Q: What does rev-vdW-DF2 give for WTc2Si [Fm-3m, no. 225]?
A: The mass density is 12.03 g/cc, the energy relative to the most stable decomposition products is 39 meV/atom and the N(EF) is 0.35 per eV per atom.

Q: What does DFT-r2SCAN give for TlCl2 [P42/mnm, no. 136]?
A: The mass density is 4.96 g/cc, the energy relative to the most stable decomposition products is 144 meV/atom, the cohesive energy (E_coh) is 2.42 eV per atom and the N(EF) is 0.59 per eV per atom.
As measured, TlCl2 (scheelite type, I41/a) has a density of 4.64 g/cm³.

Q: What does DFT-r2SCAN give for KCoO2 [P63/mmc, no. 194]?
A: The mass density is 4.92 g/cc and the cohesive energy (E_coh) is 4.23 eV per atom.
Experiment gives KCoO2 (tetragonal, P4/nmm) a density of 3.65 g/cm³ (powder, directly measured, not X-ray density).

Q: What does DFT-r2SCAN give for Rb2LiCuCl6 [Fm-3m, no. 225]?
A: The mass density is 3.14 g/cc, the energy relative to the most stable decomposition products is 27 meV/atom and the cohesive energy (E_coh) is 3.02 eV per atom.

Q: What does DFT-PBE give for LaRh [Fm-3m, no. 225]?
A: The mass density is 8.01 g/cc, the energy relative to the most stable decomposition products is 125 meV/atom, the cohesive energy (E_coh) is 5.57 eV per atom and the N(EF) is 0.17 per eV per atom.

Q: What does DFT-PBE give for LaPdCd4 [Cmcm, no. 63]?
A: The mass density is 7.98 g/cc, the cohesive energy (E_coh) is 2.20 eV per atom and the N(EF) is 0.63 per eV per atom.

Task: estimate the DFT-r2SCAN result for CsClF [I4/mcm].
Answer: mass density 3.61 g/cc, energy relative to the most stable decomposition products 81 meV/atom and cohesive energy (E_coh) 2.88 eV per atom

Q: What does DFT-r2SCAN give for TiMn6Ge6 [Immm, no. 71]?
A: The mass density is 7.43 g/cc, the energy relative to the most stable decomposition products is 48 meV/atom, the cohesive energy (E_coh) is 3.85 eV per atom and the N(EF) is 0.35 per eV per atom.

Q: What does r²SCAN+rVV10 give for Li4Mn2N2S [I4/mmm, no. 139]?
A: The mass density is 3.18 g/cc, the energy relative to the most stable decomposition products is 86 meV/atom and the cohesive energy (E_coh) is 3.73 eV per atom.

Q: What does DFT-r2SCAN give for Pr2Ni3Ge5 [Ibam, no. 72]?
A: The mass density is 7.89 g/cc, the energy relative to the most stable decomposition products is 12 meV/atom and the N(EF) is 0.30 per eV per atom.

Q: What does DFT-r2SCAN give for LiCaNi4 [R-3m, no. 166] (NM calculation)?
A: The mass density is 5.78 g/cc, the cohesive energy (E_coh) is 3.76 eV per atom and the N(EF) is 0.644 per eV per atom.

Task: estimate the DFT-PBE result for Cu2Nb3S6 [Cm].
Answer: mass density 5.08 g/cc, energy relative to the most stable decomposition products -5 meV/atom, cohesive energy (E_coh) 5.16 eV per atom and N(EF) 0.31 per eV per atom